{"formula": "C54 TiGe2", "sg": "No. 70", "xc": "r2SCAN+rVV10", "shear modulus [GPa]": 95, "E-modulus [GPa]": 228}
{"formula": "Rh2PdGe2", "sg": "No. 127", "xc": "r²SCAN", "interband contribution to ε2 at 3 eV": 9.3, "interband contribution to ε2 at 5 eV": 9.9}
{"formula": "GdBiV2O8", "sg": "No. 119", "xc": "HSE", "remark": "without scattering by spins", "κL along a at 300 K (HSE06, BTE) [W/m-K]": 2.01, "BTE-calculated LTC along the b axis at 300 K using HSE06 [W/m-K]": 2.01, "c-axis lattice thermal conductivity at 300 K from the Boltzmann transport equation with HSE06 [W/m-K]": 3.19, "κL,avg (300 K, isotopically pure, BTE, HSE06) [W/m-K]": 2.41, "κL along the highest-κL direction (BTE, HSE06, 300 K) [W/m-K]": 3.19}
{"formula": "zinc-blende AlAs", "sg": "F-43m", "case": "Te on As's site next to Te on As's site", "xc": "HSE", "remark": "the host may rearrange around Te_As–Te_As(0)", "net spin magnetic moment ms at defect charge 0 [μB]": 0}
{"formula": "Sr3MgTc2O9", "sg": "No. 164", "xc": "r²SCAN", "E_hull [meV per atom]": 0.0, "atomization energy per atom [eV atom⁻¹]": 5.57, "volumetric mass density [g/cc]": 5.67}
{"formula": "Ag3VS4", "sg": "No. 215", "xc": "r2SCAN+rVV10 and r2SCAN", "remark": "signs depend on the cell's orientation", "piezo constant e14 [C m⁻²]": -0.06}
{"formula": "CoTeO4", "sg": "No. 14", "xc": "r2SCAN+U", "atomic volume [Å³/atom]": 11}
{"formula": "Sc5Se4S", "sg": "No. 71", "xc": "r²SCAN", "ħω_p (intraband, unscreened) [eV]": 5.31, "minimum unscreened plasma energy over polarizations [eV]": 4.80, "energy of the lowest-lying plasmon [eV]": 2.53, "width Δ(ħω) of the transparency band above the plasmon [eV]": 0.00, "−ε′/ε″ (633 nm)": 1.4, "solar energy absorption of an opaque layer [%]": 36}
{"formula": "Ag2ZnF6", "sg": "No. 14", "xc": "r2SCAN shifted to the HSE06 gap", "optical absorption edge at 1 μm⁻¹ (direct transitions only) [eV]": 2.84, "theoretical offset of the absorption onset above the band gap [eV]": 0.01, "optical absorption edge at 10 μm⁻¹ (direct transitions only) [eV]": 2.87, "direct contribution to the absorption coefficient at 589 nm [per μm]": 0.00, "theoretical maximum power conversion efficiency of a 0.5 μm thick solar cell from direct absorption [%]": 6.5}
{"formula": "Rb3AlF6", "sg": "No. 12", "xc": "r²SCAN", "E_hull [meV per atom]": 9, "atomization energy per atom [eV atom⁻¹]": 4.52, "volumetric mass density [g/cc]": 3.81}
{"formula": "Ti8C5(0001) deposited on Ca3WO6(001)", "xc": "r2SCAN+rVV10", "minimum distance across the interface d_min [Å]": 1.94, "interface dipole (ID) [eV]": 2.41}
{"formula": "interface of AlSb with GaSb on a (001) GaAs0.125Sb0.875 substrate", "lab value": "the interface of GaSb with AlSb: conduction band offset = 0.5 eV (in size, superlattice, photoemission), valence band offset = 0.4 eV (in size, superlattice, photoemission)", "xc": "HSE06 + SOC", "conduction band offset (second layer relative to the first layer) [eV]": -0.270, "valence band offset (first layer relative to the second layer) [eV]": -0.454, "theoretical Eg(first layer) [eV]": 1.364, "theoretical Eg(second layer) [eV]": 0.640}
{"formula": "YbPtSb(110)", "sg": "No. 216", "case": "top layer YbPtSb, then YbPtSb", "xc": "r²SCAN", "direction-averaged surface stress (tensile positive) [N/m]": 1.1}
{"formula": "Mg2ZrTiN4", "sg": "No. 10", "xc": "r²SCAN", "effective electron mass in the b direction [m₀]": 0.37, "electron effective mass at 10° from [101] [m₀]": 0.44, "electron effective mass at 10° from [10−1] [m₀]": 0.85}
{"formula": "MgHg2Te3", "sg": "No. 36", "case": "vacancy on the Hg sublattice", "xc": "r2SCAN+rVV10 with HSE06 band edges", "ZPL (h⁺ capture at q = +1) [eV]": 0.68, "Franck–Condon relaxation energy on hole trapping by the +1 charge state [eV]": 0.61}
{"formula": "CaInAlS4", "sg": "Cmcm", "xc": "GGA-PBEsol", "effective mass of electrons [m₀]": 0.26}
{"formula": "Sc6AuGa3", "sg": "No. 11", "xc": "r²SCAN", "mean Bader effective charge QB of Sc [e]": 1.37, "mean Bader effective charge QB of Au [e]": -2.70, "mean Bader effective charge QB of Ga [e]": -1.85}
{"formula": "Hf3TaRh4", "sg": "No. 8", "xc": "r²SCAN", "polycrystalline longitudinal elastic wave velocity vl [km/s]": 4.265, "polycrystalline shear wave velocity [km/s]": 1.746, "Debye temperature derived from elastic moduli [K]": 228.2}
{"formula": "CuIrSiS4", "sg": "No. 74", "case": "holes", "xc": "r2SCAN + SOC", "remark": "The undoped crystal's own electrons and holes change the coefficient by 10 μV/K or more up to 10¹⁸ per cm³ at 900 K, and the second set's often at heavier doping and lower temperature too. Those values hang on the gap, and on giving electrons and holes the same relaxation time. r2SCAN usually makes a gap too narrow. HSE06 gives these bands a gap of 2.05 eV", "thermoelectric power (TEP) at 300 K with doping of 1e+18 per cubic centimetre [μV K⁻¹]": 706, "thermoelectric power (TEP) at 300 K with doping of 1e+19 per cubic centimetre [μV K⁻¹]": 508, "thermoelectric power (TEP) at 300 K with doping of 1e+20 per cubic centimetre [μV K⁻¹]": 311, "thermoelectric power (TEP) at 300 K with doping of 1e+21 per cubic centimetre [μV K⁻¹]": 127}
{"formula": "NiSi2(111) deposited on Ge2Sb2Te5(0001)", "xc": "r2SCAN+rVV10", "minimum distance across the interface d_min [Å]": 2.86, "interface dipole (ID) [eV]": 0.19}
{"formula": "Na4CoAuO5", "sg": "No. 63", "xc": "r2SCAN+U", "K0 [GPa]": 70}
{"formula": "Pd10SeS", "sg": "No. 2", "xc": "GGA-PBEsol", "remark": "doubtful: the cell and its end members may not have kept one structure", "E_mix (ref. Pd5Se and Pd5S, both C2/m) [meV per atom]": 0.679}
{"formula": "InMo3Se3", "sg": "No. 176", "xc": "r2SCAN+rVV10", "volumetric mass density [g/cc]": 6.92, "energy relative to competing phases [meV per atom]": 6, "atomization energy per atom [eV atom⁻¹]": 4.61}
{"formula": "Nb2WSe6", "sg": "No. 12", "xc": "r2SCAN+rVV10", "CIE L*": 70, "CIELAB a*": -3, "b* (CIELAB color)": 7, "chroma in the CIE L*a*b* colour space": 7}
{"formula": "RbNaPbO3(131)", "sg": "No. 63", "xc": "r2SCAN+rVV10", "surface formation energy [J/m2]": 0.7}
{"formula": "InGa3P3Sb", "sg": "No. 160", "xc": "r²SCAN", "softest optical mode frequency at q = 0 (negative if unstable) [cm^-1]": 45.70}
{"formula": "Nb2O3", "sg": "No. 15", "xc": "r²SCAN", "K0 [GPa]": 232}
{"formula": "LaYO3(110) deposited on FeAs2(001)", "xc": "r2SCAN+rVV10", "work of separation [J/m2]": 1.56, "minimum distance across the interface d_min [Å]": 1.83, "interface dipole (ID) [eV]": -2.61}
{"formula": "Al5PBi2Sb2", "sg": "No. 160", "xc": "HSE", "remark": "doubtful: it includes the strain energy of another functional's geometry", "E_form [eV atom⁻¹]": -0.2}
{"formula": "HfP2S6", "sg": "No. 84", "case": "at T = 300 K", "xc": "r²SCAN", "force from third-order IFCs as % of that from second-order IFCs at classical thermal displacements": 15, "% of heat-carrying phonon scattering from 4ph processes": 10, "percentage contribution of tunneling to thermal conductivity": 10}
{"formula": "Fm-3m K2S(110) on Pna21 MgSiN2(010)", "xc": "r2SCAN+rVV10 with HSE06 band edges", "valence band offset (film relative to the substrate) [eV]": 1.03, "conduction band offset (film relative to the substrate) [eV]": -1.20}
{"formula": "Cu2HgSiTeS3", "sg": "Cm", "case": "electrons", "xc": "HSE06 + SOC", "thermoelectric power (TEP) at 300 K with doping of 1e+18 per cubic centimetre [μV K⁻¹]": -305, "thermoelectric power (TEP) at 300 K with doping of 1e+19 per cubic centimetre [μV K⁻¹]": -148, "thermoelectric power (TEP) at 300 K with doping of 1e+20 per cubic centimetre [μV K⁻¹]": -56}